ZrSi5C4Ge2 (space group R3) by MACE-MPA-0 (machine-learned potential) → conventional cell volume (hexagonal axes, 36 atoms) 505.7 Å³
UP2O7 (space group Pna21, No. 33) by r2SCAN+U → conventional cell volume (Z = 8) 1054 Å³
KTlHfF6 (space group P312, No. 149) by vdW-DF3-opt2 → conventional cell volume 175.9 Å³, number of atoms in the cell 9
In3CrO6 (space group P1, No. 1) by r2SCAN+U → conventional cell volume 492.4 Å³, number of atoms in the cell 40, volume per atom 12.31 Å³